DFT results

Ba4TeS3 in Cmmm, No. 65 was studied in r2SCAN+rVV10, where its 11 component of the elastic stiffness tensor in Voigt notation equals 72.4 GPa, its 12 component of the elastic stiffness tensor in Voigt notation equals 14.3 GPa, its 13 component of the elastic stiffness tensor in Voigt notation equals 38.8 GPa, its 22 component of the elastic stiffness tensor in Voigt notation equals 96.3 GPa, its 23 component of the elastic stiffness tensor in Voigt notation equals 15.1 GPa and its 33 component of the elastic stiffness tensor in Voigt notation equals 72.2 GPa.

Within hybrid DFT (HSE06), Sb_Ge or Sb_Si at the Si0.5Ge0.5/Ge(001) heterointerface (impurity sheet density 1.55×10¹⁴ cm⁻²) (remark: the alloy is an ordered stand-in) is found to have an E(impurity at interface) − E(impurity in bulk Ge) of -0.12 eV, an E(solute at interface) − E(solute in bulk Si0.5Ge0.5) of 0.07 eV and an energy to move the dopant from the germanium interior to the Si0.5Ge0.5 interior of -0.19 eV.

BaMn(PO4)ClF in P2_1/c, No. 14 was studied in r2SCAN+U, where its NN P–O separation equals 1.53 angstrom, its NN Mn–O separation equals 1.90 angstrom, its NN Mn–F separation equals 2.13 angstrom, its NN Mn–Cl separation equals 2.67 angstrom and its NN Ba–F separation equals 2.71 angstrom.

Within hybrid DFT (HSE06), a Sb vacancy (VSb) in Na2AuSb in Cmcm, No. 63 is found to have a (+/0) CTL above the VBM of 0.67 eV and a (+/0) CTL below the CBM of 0.00 eV.